r2SCAN+rVV10 predicts that hexagonal BN(0001)/cubic CoSi2(111) (remark: an idealized interface; this method failed its lab check) has an inverse interface capacitance (electronic and ionic response) of 2.9 m²/F and an extra SiO₂-equivalent thickness with electronic and lattice screening of 1.0 Å. r2SCAN+rVV10 predicts that I41/amd HfSiO4(100) on P4/mmm TiAl(001) (remark: an idealized interface; this method failed its lab check) has an inverse interface capacitance (electronic and ionic response) of -0.9 m²/F and an extra SiO₂-equivalent thickness with electronic and lattice screening of -0.3 Å.